DFT results

QSGW gives In$_{2}$AgSbTe$_{2}$ (I-4m2, #119) a minimum direct band gap (QSGW) of 0.70 eV.